First-principles data

When CrSrTeO6 (P-31c) is calculated with r2SCAN, the F_vib including zero-point energy at 50 K is 71 meV atom⁻¹, the F_vib including zero-point energy at 100 K is 70 meV atom⁻¹, the F_vib including zero-point energy at 200 K is 61 meV atom⁻¹, the F_vib including zero-point energy at 298 K is 45 meV atom⁻¹, the F_vib including zero-point energy at 600 K is -39 meV atom⁻¹ and the F_vib including zero-point energy at 1000 K is -204 meV atom⁻¹.
When LiCu(SO4)F (C2/c) is calculated with r2SCAN, the F_vib including zero-point energy at 50 K is 81 meV atom⁻¹, the F_vib including zero-point energy at 100 K is 80 meV atom⁻¹, the F_vib including zero-point energy at 200 K is 70 meV atom⁻¹, the F_vib including zero-point energy at 298 K is 54 meV atom⁻¹, the F_vib including zero-point energy at 600 K is -29 meV atom⁻¹ and the F_vib including zero-point energy at 1000 K is -193 meV atom⁻¹.
When FeSr2AsO6 (Fm-3m) is calculated with r2SCAN+U, the F_vib including zero-point energy at 50 K is 61 meV atom⁻¹, the F_vib including zero-point energy at 100 K is 59 meV atom⁻¹, the F_vib including zero-point energy at 200 K is 50 meV atom⁻¹, the F_vib including zero-point energy at 298 K is 32 meV atom⁻¹, the F_vib including zero-point energy at 600 K is -58 meV atom⁻¹ and the F_vib including zero-point energy at 1000 K is -235 meV atom⁻¹.
When Ni2ZrSi2 (I4/mmm) is calculated with r2SCAN, the F_vib including zero-point energy at 50 K is 47 meV atom⁻¹, the F_vib including zero-point energy at 100 K is 45 meV atom⁻¹, the F_vib including zero-point energy at 200 K is 34 meV atom⁻¹, the F_vib including zero-point energy at 298 K is 13 meV atom⁻¹, the F_vib including zero-point energy at 600 K is -92 meV atom⁻¹ and the F_vib including zero-point energy at 1000 K is -288 meV atom⁻¹.
When LiZnP (F-43m) is calculated with r2SCAN, the F_vib including zero-point energy at 50 K is 47 meV atom⁻¹, the F_vib including zero-point energy at 100 K is 46 meV atom⁻¹, the F_vib including zero-point energy at 200 K is 34 meV atom⁻¹, the F_vib including zero-point energy at 298 K is 13 meV atom⁻¹, the F_vib including zero-point energy at 600 K is -91 meV atom⁻¹ and the F_vib including zero-point energy at 1000 K is -287 meV atom⁻¹.
We ran r2SCAN on C15 V2Ta (Fd-3m) and found that its F_vib including zero-point energy at 50 K is 34 meV atom⁻¹, its F_vib including zero-point energy at 100 K is 32 meV atom⁻¹, its F_vib including zero-point energy at 200 K is 16 meV atom⁻¹, its F_vib including zero-point energy at 298 K is -11 meV atom⁻¹, its F_vib including zero-point energy at 600 K is -135 meV atom⁻¹ and its F_vib including zero-point energy at 1000 K is -359 meV atom⁻¹.
When Ru2Ba5O10 (C222_1) is calculated with r2SCAN, the F_vib including zero-point energy at 50 K is 50 meV atom⁻¹, the F_vib including zero-point energy at 100 K is 47 meV atom⁻¹, the F_vib including zero-point energy at 200 K is 32 meV atom⁻¹, the F_vib including zero-point energy at 298 K is 8 meV atom⁻¹, the F_vib including zero-point energy at 600 K is -105 meV atom⁻¹ and the F_vib including zero-point energy at 1000 K is -311 meV atom⁻¹.
When MnKP (P4/nmm) is calculated with r2SCAN, the F_vib including zero-point energy at 50 K is 33 meV atom⁻¹, the F_vib including zero-point energy at 100 K is 29 meV atom⁻¹, the F_vib including zero-point energy at 200 K is 12 meV atom⁻¹, the F_vib including zero-point energy at 298 K is -16 meV atom⁻¹, the F_vib including zero-point energy at 600 K is -145 meV atom⁻¹ and the F_vib including zero-point energy at 1000 K is -375 meV atom⁻¹.
We ran r2SCAN+rVV10 on La3ZnO (Imma) and found that its F_vib including zero-point energy at 50 K is 25 meV atom⁻¹, its F_vib including zero-point energy at 100 K is 18 meV atom⁻¹, its F_vib including zero-point energy at 200 K is -9 meV atom⁻¹, its F_vib including zero-point energy at 298 K is -47 meV atom⁻¹, its F_vib including zero-point energy at 600 K is -206 meV atom⁻¹ and its F_vib including zero-point energy at 1000 K is -476 meV atom⁻¹.
We ran r2SCAN on Na3AlH2P2O9 (C2/m) and found that its F_vib including zero-point energy at 50 K is 111 meV atom⁻¹, its F_vib including zero-point energy at 100 K is 110 meV atom⁻¹, its F_vib including zero-point energy at 200 K is 103 meV atom⁻¹, its F_vib including zero-point energy at 298 K is 90 meV atom⁻¹, its F_vib including zero-point energy at 600 K is 18 meV atom⁻¹ and its F_vib including zero-point energy at 1000 K is -125 meV atom⁻¹.
When InSbSe4 (P2/m) is calculated with r2SCAN+rVV10, the F_vib including zero-point energy at 50 K is 23 meV atom⁻¹, the F_vib including zero-point energy at 100 K is 18 meV atom⁻¹, the F_vib including zero-point energy at 200 K is -7 meV atom⁻¹, the F_vib including zero-point energy at 298 K is -43 meV atom⁻¹, the F_vib including zero-point energy at 600 K is -197 meV atom⁻¹ and the F_vib including zero-point energy at 1000 K is -461 meV atom⁻¹.
When Ba5Ru2O11 (C2/c) is calculated with r2SCAN, the F_vib including zero-point energy at 50 K is 52 meV atom⁻¹, the F_vib including zero-point energy at 100 K is 48 meV atom⁻¹, the F_vib including zero-point energy at 200 K is 33 meV atom⁻¹, the F_vib including zero-point energy at 298 K is 10 meV atom⁻¹, the F_vib including zero-point energy at 600 K is -102 meV atom⁻¹ and the F_vib including zero-point energy at 1000 K is -307 meV atom⁻¹.
We ran r2SCAN+rVV10 on Y2NBr2Cl (C2/m) and found that its F_vib including zero-point energy at 50 K is 38 meV atom⁻¹, its F_vib including zero-point energy at 100 K is 34 meV atom⁻¹, its F_vib including zero-point energy at 200 K is 16 meV atom⁻¹, its F_vib including zero-point energy at 298 K is -12 meV atom⁻¹, its F_vib including zero-point energy at 600 K is -139 meV atom⁻¹ and its F_vib including zero-point energy at 1000 K is -365 meV atom⁻¹.
When Mn2ZnO6 (P-31m) is calculated with r2SCAN+U, the F_vib including zero-point energy at 50 K is 68 meV atom⁻¹, the F_vib including zero-point energy at 100 K is 67 meV atom⁻¹, the F_vib including zero-point energy at 200 K is 59 meV atom⁻¹, the F_vib including zero-point energy at 298 K is 44 meV atom⁻¹, the F_vib including zero-point energy at 600 K is -37 meV atom⁻¹ and the F_vib including zero-point energy at 1000 K is -201 meV atom⁻¹.
We ran r2SCAN on monazite-type calcium selenate and found that its F_vib including zero-point energy at 50 K is 72 meV atom⁻¹, its F_vib including zero-point energy at 100 K is 70 meV atom⁻¹, its F_vib including zero-point energy at 200 K is 59 meV atom⁻¹, its F_vib including zero-point energy at 298 K is 41 meV atom⁻¹, its F_vib including zero-point energy at 600 K is -49 meV atom⁻¹ and its F_vib including zero-point energy at 1000 K is -222 meV atom⁻¹.
When IrCoZnO6 (P-31c) is calculated with r2SCAN+U, the F_vib including zero-point energy at 50 K is 72 meV atom⁻¹, the F_vib including zero-point energy at 100 K is 70 meV atom⁻¹, the F_vib including zero-point energy at 200 K is 63 meV atom⁻¹, the F_vib including zero-point energy at 298 K is 48 meV atom⁻¹, the F_vib including zero-point energy at 600 K is -31 meV atom⁻¹ and the F_vib including zero-point energy at 1000 K is -192 meV atom⁻¹.
We ran r2SCAN on Cr4SnSe8 (R-3m) and found that its F_vib including zero-point energy at 50 K is 27 meV atom⁻¹, its F_vib including zero-point energy at 100 K is 22 meV atom⁻¹, its F_vib including zero-point energy at 200 K is 0.0 meV atom⁻¹, its F_vib including zero-point energy at 298 K is -32 meV atom⁻¹, its F_vib including zero-point energy at 600 K is -177 meV atom⁻¹ and its F_vib including zero-point energy at 1000 K is -428 meV atom⁻¹.
When wurtzite-derived MoZn3N4 is calculated with r2SCAN, the F_vib including zero-point energy at 50 K is 68 meV atom⁻¹, the F_vib including zero-point energy at 100 K is 67 meV atom⁻¹, the F_vib including zero-point energy at 200 K is 57 meV atom⁻¹, the F_vib including zero-point energy at 298 K is 40 meV atom⁻¹, the F_vib including zero-point energy at 600 K is -47 meV atom⁻¹ and the F_vib including zero-point energy at 1000 K is -218 meV atom⁻¹.
When Ho3TaO7 (C2221) is calculated with r2SCAN, the F_vib including zero-point energy at 50 K is 61 meV atom⁻¹, the F_vib including zero-point energy at 100 K is 59 meV atom⁻¹, the F_vib including zero-point energy at 200 K is 47 meV atom⁻¹, the F_vib including zero-point energy at 298 K is 28 meV atom⁻¹, the F_vib including zero-point energy at 600 K is -68 meV atom⁻¹ and the F_vib including zero-point energy at 1000 K is -251 meV atom⁻¹.
We ran r2SCAN+rVV10 on HfTi2S6 (P-31m) and found that its F_vib including zero-point energy at 50 K is 42 meV atom⁻¹, its F_vib including zero-point energy at 100 K is 39 meV atom⁻¹, its F_vib including zero-point energy at 200 K is 25 meV atom⁻¹, its F_vib including zero-point energy at 298 K is 1 meV atom⁻¹, its F_vib including zero-point energy at 600 K is -113 meV atom⁻¹ and its F_vib including zero-point energy at 1000 K is -322 meV atom⁻¹.
We ran r2SCAN+rVV10 on C7H5CuN3O2 (Pnma) and found that its F_vib including zero-point energy at 50 K is 181 meV atom⁻¹, its F_vib including zero-point energy at 100 K is 180 meV atom⁻¹, its F_vib including zero-point energy at 200 K is 173 meV atom⁻¹, its F_vib including zero-point energy at 298 K is 162 meV atom⁻¹, its F_vib including zero-point energy at 600 K is 108 meV atom⁻¹ and its F_vib including zero-point energy at 1000 K is -4 meV atom⁻¹.
We ran r2SCAN+U on nickel metasilicate (NiSiO3) (C2/c) and found that its F_vib including zero-point energy at 50 K is 88 meV atom⁻¹, its F_vib including zero-point energy at 100 K is 87 meV atom⁻¹, its F_vib including zero-point energy at 200 K is 80 meV atom⁻¹, its F_vib including zero-point energy at 298 K is 68 meV atom⁻¹, its F_vib including zero-point energy at 600 K is -3 meV atom⁻¹ and its F_vib including zero-point energy at 1000 K is -150 meV atom⁻¹.
We ran r2SCAN on MnGaCr4S8 (F-43m) and found that its F_vib including zero-point energy at 50 K is 44 meV atom⁻¹, its F_vib including zero-point energy at 100 K is 42 meV atom⁻¹, its F_vib including zero-point energy at 200 K is 30 meV atom⁻¹, its F_vib including zero-point energy at 298 K is 9 meV atom⁻¹, its F_vib including zero-point energy at 600 K is -98 meV atom⁻¹ and its F_vib including zero-point energy at 1000 K is -297 meV atom⁻¹.
When dialuminum trisulfide (Al2S3) (Cc) is calculated with r2SCAN, the F_vib including zero-point energy at 50 K is 53 meV atom⁻¹, the F_vib including zero-point energy at 100 K is 51 meV atom⁻¹, the F_vib including zero-point energy at 200 K is 40 meV atom⁻¹, the F_vib including zero-point energy at 298 K is 20 meV atom⁻¹, the F_vib including zero-point energy at 600 K is -80 meV atom⁻¹ and the F_vib including zero-point energy at 1000 K is -270 meV atom⁻¹.